crystal & symmetry & system & method & r2SCAN+G0W0 band gap [eV] & G0W0/r2SCAN lowest spin-allowed direct bandgap [eV] & spin splitting of the conduction band edge (r2SCAN+G0W0) [eV] & quasiparticle spin splitting of the VB edge in r²SCAN-based G_0W_0 [eV] \\
\hline
Mg3NiO4 & Pm-3m & start: r²SCAN & G0W0 from r²SCAN & 4.50 & 4.51 & 0.00 & 0.00 \\